According to PBEsol, Au₃Ag₂ (I4/mmm, No. 139) has a volume of the unit cell of 168.2 Å³ and a number of atoms in the cell of 10.
According to OFR2, Ga4BP4Sb (R3m) has a unit-cell volume (hexagonal axes) of 597.4 Å³ and a number of formula units Z of 3.
At the r2SCAN level, TaNbS (P4/mmm, No. 123) shows a unit cell volume (Z = 4) of 210.1 Å³.
At the r2SCAN+rVV10 level, C₅H₈LiNO₄ (P1, No. 1) shows a unit cell volume of 305.5 Å³ and a number of formula units Z of 2.